Calculated properties

With DFT-r2SCAN, we obtain for cubic Er$_{3}$Os$_{4}$Ge$_{13}$ in Pm-3n an erbium 5d density of states at the Fermi energy per eV per erbium atom of 0.28, an osmium 5d density of states at the Fermi energy per eV per osmium atom of 0.43, a germanium 4s density of states at the Fermi energy per eV per germanium atom of 0.027 and a germanium 4p density of states at the Fermi energy per eV per germanium atom of 0.25.

Calculations on orthorhombic NiRh$_{3}$Zn$_{2}$ in Cmmm with DFT-r2SCAN yield a nickel 3d density of states at the Fermi energy per eV per nickel atom of 0.37, a rhodium 4d density of states at the Fermi energy per eV per rhodium atom of 0.65 and a zinc 3d density of states at the Fermi energy per eV per zinc atom of 0.017.

Calculations on orthorhombic Ba$_{4}$Pd$_{3}$Cu in Pmm2 with DFT-r2SCAN yield a barium 5d density of states at the Fermi energy per eV per barium atom of 0.50, a palladium 4d density of states at the Fermi energy per eV per palladium atom of 0.079 and a copper 3d density of states at the Fermi energy per eV per copper atom of 0.040.

Calculations on orthorhombic AuSiTe in Pnma with r2SCAN+rVV10 yield a gold 5d density of states at the Fermi energy per eV per gold atom of 0.039, a silicon 3p density of states at the Fermi energy per eV per silicon atom of 0.18, a tellurium 5s density of states at the Fermi energy per eV per tellurium atom of 0.003 and a tellurium 5p density of states at the Fermi energy per eV per tellurium atom of 0.25.

Calculations on rhombohedral Rb$_{8}$Tl$_{11}$ in R-3c with DFT-r2SCAN yield a thallium 6s density of states at the Fermi energy per eV per thallium atom of 0.028 and a thallium 6p density of states at the Fermi energy per eV per thallium atom of 0.25.

With DFT-r2SCAN, we obtain for rhombohedral SrIrO$_{3}$ in R-3c a strontium 4d density of states at the Fermi energy per eV per strontium atom of 0.039, an iridium 5d density of states at the Fermi energy per eV per iridium atom of 1.09 and an oxygen 2p density of states at the Fermi energy per eV per oxygen atom of 0.22.

With DFT-r2SCAN, we obtain for tetragonal Sr$_{2}$CaGeO in P4/mmm a strontium 4d density of states at the Fermi energy per eV per strontium atom of 0.008, a calcium 3d density of states at the Fermi energy per eV per calcium atom of 0.010, a germanium 4s density of states at the Fermi energy per eV per germanium atom of 0.00, a germanium 4p density of states at the Fermi energy per eV per germanium atom of 0.014 and an oxygen 2p density of states at the Fermi energy per eV per oxygen atom of 0.00.

With DFT-r2SCAN, we obtain for orthorhombic Ti$_{2}$Ni$_{5}$Pt in Pbam a titanium 3d density of states at the Fermi energy per eV per titanium atom of 0.31, a nickel 3d density of states at the Fermi energy per eV per nickel atom of 0.086 and a platinum 5d density of states at the Fermi energy per eV per platinum atom of 0.028.

Calculations on monoclinic NiPt$_{2}$ in P2$_{1}$/c with DFT-r2SCAN yield a nickel 3d density of states at the Fermi energy per eV per nickel atom of 0.97 and a platinum 5d density of states at the Fermi energy per eV per platinum atom of 0.67.

Calculations on CrNiIr2 in Pmmm with DFT-r2SCAN yield a chromium 3d density of states at the Fermi energy per eV per chromium atom of 0.88, a nickel 3d density of states at the Fermi energy per eV per nickel atom of 1.28 and an iridium 5d density of states at the Fermi energy per eV per iridium atom of 0.90.

Calculations on Zr2TiNi2Pd2As4 in Pm with DFT-r2SCAN yield a zirconium 4d density of states at the Fermi energy per eV per zirconium atom of 0.37, a titanium 3d density of states at the Fermi energy per eV per titanium atom of 0.52, a nickel 3d density of states at the Fermi energy per eV per nickel atom of 0.20, a palladium 4d density of states at the Fermi energy per eV per palladium atom of 0.089, an arsenic 4s density of states at the Fermi energy per eV per arsenic atom of 0.006 and an arsenic 4p density of states at the Fermi energy per eV per arsenic atom of 0.069.

Calculations on monoclinic Nb$_{2}$Pd$_{6}$Pt in C2/m with DFT-r2SCAN yield a niobium 4d density of states at the Fermi energy per eV per niobium atom of 1.01, a palladium 4d density of states at the Fermi energy per eV per palladium atom of 0.30 and a platinum 5d density of states at the Fermi energy per eV per platinum atom of 0.31.

Calculations on orthorhombic TbMnGe in Pnma with DFT-r2SCAN yield a terbium 5d density of states at the Fermi energy per eV per terbium atom of 0.63, a manganese 3d density of states at the Fermi energy per eV per manganese atom of 0.59, a germanium 4s density of states at the Fermi energy per eV per germanium atom of 0.012 and a germanium 4p density of states at the Fermi energy per eV per germanium atom of 0.090.

With DFT-r2SCAN, we obtain for orthorhombic TaCoRuIr in Pmmm a tantalum 5d density of states at the Fermi energy per eV per tantalum atom of 0.23, a cobalt 3d density of states at the Fermi energy per eV per cobalt atom of 0.71, a ruthenium 4d density of states at the Fermi energy per eV per ruthenium atom of 0.86 and an iridium 5d density of states at the Fermi energy per eV per iridium atom of 0.48.

With DFT-r2SCAN, we obtain for RuGe2 in C2/m a ruthenium 4d density of states at the Fermi energy per eV per ruthenium atom of 0.28, a germanium 4s density of states at the Fermi energy per eV per germanium atom of 0.017 and a germanium 4p density of states at the Fermi energy per eV per germanium atom of 0.078.

Calculations on tetragonal Sr$_{2}$Ca$_{8}$Mg in P4/mmm with DFT-r2SCAN yield a strontium 4d density of states at the Fermi energy per eV per strontium atom of 1.17 and a calcium 3d density of states at the Fermi energy per eV per calcium atom of 0.80.

With DFT-r2SCAN, we obtain for orthorhombic Mg$_{5}$Zn$_{6}$ in Cmmm a zinc 3d density of states at the Fermi energy per eV per zinc atom of 0.004.

With DFT-r2SCAN, we obtain for tetragonal Ti$_{8}$CuAg$_{3}$ in P4/mmm a titanium 3d density of states at the Fermi energy per eV per titanium atom of 0.58, a copper 3d density of states at the Fermi energy per eV per copper atom of 0.072 and a silver 4d density of states at the Fermi energy per eV per silver atom of 0.039.

Calculations on rhombohedral Sc$_{4}$Ir$_{2}$PtZn in R-3m with DFT-r2SCAN yield a scandium 3d density of states at the Fermi energy per eV per scandium atom of 0.29, an iridium 5d density of states at the Fermi energy per eV per iridium atom of 0.33, a platinum 5d density of states at the Fermi energy per eV per platinum atom of 0.22 and a zinc 3d density of states at the Fermi energy per eV per zinc atom of 0.007.

With DFT-r2SCAN, we obtain for rhombohedral Mn$_{2}$ScZrS$_{6}$ in R3 a manganese 3d density of states at the Fermi energy per eV per manganese atom of 0.32, a scandium 3d density of states at the Fermi energy per eV per scandium atom of 0.091, a zirconium 4d density of states at the Fermi energy per eV per zirconium atom of 0.15 and a sulfur 3p density of states at the Fermi energy per eV per sulfur atom of 0.21.

Calculations on tetragonal LaAl$_{6}$ in P4/nbm with DFT-r2SCAN yield a lanthanum 5d density of states at the Fermi energy per eV per lanthanum atom of 0.24, a lanthanum 4f density of states at the Fermi energy per eV per lanthanum atom of 0.051 and an aluminum 3p density of states at the Fermi energy per eV per aluminum atom of 0.11.

With DFT-r2SCAN, we obtain for rhombohedral Y$_{8}$CN$_{3}$S$_{4}$ in R-3m an yttrium 4d density of states at the Fermi energy per eV per yttrium atom of 0.49, a carbon 2p density of states at the Fermi energy per eV per carbon atom of 0.088, a nitrogen 2p density of states at the Fermi energy per eV per nitrogen atom of 0.059 and a sulfur 3p density of states at the Fermi energy per eV per sulfur atom of 0.065.

Calculations on hexagonal Sc$_{6}$MnBi$_{2}$ in P-62m with DFT-r2SCAN yield a scandium 3d density of states at the Fermi energy per eV per scandium atom of 0.54, a manganese 3d density of states at the Fermi energy per eV per manganese atom of 0.092, a bismuth 6s density of states at the Fermi energy per eV per bismuth atom of 0.002 and a bismuth 6p density of states at the Fermi energy per eV per bismuth atom of 0.045.

Calculations on tetragonal Fe$_{3}$PdPt$_{12}$ in P4/mmm with DFT-r2SCAN yield an iron 3d density of states at the Fermi energy per eV per iron atom of 0.39, a palladium 4d density of states at the Fermi energy per eV per palladium atom of 0.63 and a platinum 5d density of states at the Fermi energy per eV per platinum atom of 0.67.

With DFT-r2SCAN, we obtain for SrP2 in P21/m a strontium 4d density of states at the Fermi energy per eV per strontium atom of 0.10 and a phosphorus 3p density of states at the Fermi energy per eV per phosphorus atom of 0.20.

With DFT-r2SCAN, we obtain for monoclinic Ba$_{2}$Ag$_{2}$Al$_{3}$ in C2/m a barium 5d density of states at the Fermi energy per eV per barium atom of 0.71, a silver 4d density of states at the Fermi energy per eV per silver atom of 0.050 and an aluminum 3p density of states at the Fermi energy per eV per aluminum atom of 0.52.

Calculations on Zr2Se in P63/mmc with DFT-r2SCAN yield a zirconium 4d density of states at the Fermi energy per eV per zirconium atom of 0.65 and a selenium 4p density of states at the Fermi energy per eV per selenium atom of 0.014.

Calculations on orthorhombic Ag$_{2}$Ga$_{3}$Sn in Cmcm with DFT-r2SCAN yield a silver 4d density of states at the Fermi energy per eV per silver atom of 0.068, a gallium 4s density of states at the Fermi energy per eV per gallium atom of 0.095, a gallium 4p density of states at the Fermi energy per eV per gallium atom of 0.33, a tin 5s density of states at the Fermi energy per eV per tin atom of 0.059 and a tin 5p density of states at the Fermi energy per eV per tin atom of 0.43.

Calculations on hexagonal Ca$_{3}$PtAl$_{3}$Sn$_{2}$ in P-62m with DFT-r2SCAN yield a calcium 3d density of states at the Fermi energy per eV per calcium atom of 0.23, a platinum 5d density of states at the Fermi energy per eV per platinum atom of 0.080, an aluminum 3p density of states at the Fermi energy per eV per aluminum atom of 0.27, a tin 5s density of states at the Fermi energy per eV per tin atom of 0.010 and a tin 5p density of states at the Fermi energy per eV per tin atom of 0.38.

With DFT-r2SCAN, we obtain for cubic TiNbMoAl in F-43m a titanium 3d density of states at the Fermi energy per eV per titanium atom of 0.12, a niobium 4d density of states at the Fermi energy per eV per niobium atom of 0.28, a molybdenum 4d density of states at the Fermi energy per eV per molybdenum atom of 0.067 and an aluminum 3p density of states at the Fermi energy per eV per aluminum atom of 0.026.

With DFT-r2SCAN, we obtain for hexagonal La$_{6}$AuIn$_{2}$ in P-62m a lanthanum 5d density of states at the Fermi energy per eV per lanthanum atom of 1.01, a lanthanum 4f density of states at the Fermi energy per eV per lanthanum atom of 0.12, a gold 5d density of states at the Fermi energy per eV per gold atom of 0.058, an indium 5s density of states at the Fermi energy per eV per indium atom of 0.048 and an indium 5p density of states at the Fermi energy per eV per indium atom of 0.61.

Calculations on monoclinic Ag$_{6}$Zn$_{2}$Ga in C2/c with DFT-r2SCAN yield a silver 4d density of states at the Fermi energy per eV per silver atom of 0.044, a zinc 3d density of states at the Fermi energy per eV per zinc atom of 0.004, a gallium 4s density of states at the Fermi energy per eV per gallium atom of 0.16 and a gallium 4p density of states at the Fermi energy per eV per gallium atom of 0.46.